We ran PBEsol+DMFT on Ti6O (P-31m) (-1% uniaxial strain along [0001]) and found that its largest screened d-shell local moment in the paramagnetic phase is 0.126 Bohr magnetons, its largest instantaneous d-shell moment m_inst is 1.648 Bohr magnetons and its mass enhancement factor is 1.244.
When scandium manganese silver carbide (Sc2MnAgC) (P4/mmm) (+0.75% [001]/[110] shear strain) is calculated with PBEsol+DMFT, the largest screened d-shell local moment in the paramagnetic phase is 2.528 Bohr magnetons and the largest instantaneous d-shell moment m_inst is 2.959 Bohr magnetons.
When intermetallic TaFe4Pd (F-43m) is calculated with PBEsol+DMFT, the largest screened d-shell local moment in the paramagnetic phase is 1.353 Bohr magnetons, the largest instantaneous d-shell moment m_inst is 2.168 Bohr magnetons and the mass enhancement factor is 3.153.
We ran PBEsol+DMFT on MnGeO2 (Cmc21) (biaxially strained by +1% in the (010) plane) and found that its largest screened d-shell local moment in the paramagnetic phase is 4.778 Bohr magnetons and its largest instantaneous d-shell moment m_inst is 4.801 Bohr magnetons.
We ran PBEsol+DMFT on the point defect Ga_Ru in barium lanthanum ruthenium oxide (Ba2LaRuO6) (R-3) (on 1 of 4 sublattice sites) (remark: not the ground state) and found that its largest screened d-shell local moment in the paramagnetic phase is 2.234 Bohr magnetons and its largest instantaneous d-shell moment m_inst is 2.581 Bohr magnetons.
We ran PBEsol+DMFT on intermetallic VFe2Pd6 (Fmmm) and found that its largest screened d-shell local moment in the paramagnetic phase is 2.592 Bohr magnetons and its largest instantaneous d-shell moment m_inst is 2.801 Bohr magnetons.
We ran PBEsol+DMFT on La2Fe2O3S2 (I4/mmm) (+1.2% uniaxial strain along [110]) and found that its largest screened d-shell local moment in the paramagnetic phase is 3.789 Bohr magnetons and its largest instantaneous d-shell moment m_inst is 3.820 Bohr magnetons.
We ran PBEsol+DMFT on intermetallic NiPd3 (Cmmm) and found that its largest screened d-shell local moment in the paramagnetic phase is 0.853 Bohr magnetons and its largest instantaneous d-shell moment m_inst is 1.048 Bohr magnetons.
When Zr2FeIn3 (P63/mmc) (on the lattice of Zr2FeAl3) is calculated with PBEsol+DMFT, the largest screened d-shell local moment in the paramagnetic phase is 0.808 Bohr magnetons, the largest instantaneous d-shell moment m_inst is 1.913 Bohr magnetons and the mass enhancement factor is 1.391.
We ran PBEsol+DMFT on Mg2Co3In (Cmmm) (on the lattice of Mg2Rh3In) and found that its largest screened d-shell local moment in the paramagnetic phase is 0.592 Bohr magnetons, its largest instantaneous d-shell moment m_inst is 1.456 Bohr magnetons and its mass enhancement factor is 2.185.
When the point defect Ni_As in luzonite Cu3AsS4 (on 1 of 5 sublattice sites) is calculated with PBEsol+DMFT, the largest screened d-shell local moment in the paramagnetic phase is 0.338 Bohr magnetons and the largest instantaneous d-shell moment m_inst is 1.153 Bohr magnetons.
When the point defect Co_P^0 (next to 9 Co) in niobium cobalt phosphide (Nb2Co12P7) (P-6) (supercell of 42 atoms) is calculated with PBEsol+DMFT, the largest screened d-shell local moment in the paramagnetic phase is 1.412 Bohr magnetons and the largest instantaneous d-shell moment m_inst is 1.824 Bohr magnetons.
When TiNbO4 (Pmma) is calculated with PBEsol+DMFT, the largest screened d-shell local moment in the paramagnetic phase is 0.488 Bohr magnetons, the largest instantaneous d-shell moment m_inst is 1.499 Bohr magnetons and the mass enhancement factor is 1.663.
When TaCo2 (Fd-3m) (on the lattice of PuCo2) is calculated with PBEsol+DMFT, the largest screened d-shell local moment in the paramagnetic phase is 0.348 Bohr magnetons, the largest instantaneous d-shell moment m_inst is 1.532 Bohr magnetons and the mass enhancement factor is 1.485.
We ran PBEsol+DMFT on B2 VRu (Pm-3m) (under 4 GPa pressure) and found that its largest screened d-shell local moment in the paramagnetic phase is 0.423 Bohr magnetons, its largest instantaneous d-shell moment m_inst is 1.878 Bohr magnetons and its mass enhancement factor is 1.360.
When the (010) surface of tantalum ruthenium silicide (TaRuSi) (P21/m) (3.7 Å thick layer) is calculated with PBEsol+DMFT, the largest screened d-shell local moment in the paramagnetic phase is 0.118 Bohr magnetons, the largest instantaneous d-shell moment m_inst is 1.526 Bohr magnetons and the mass enhancement factor is 1.067.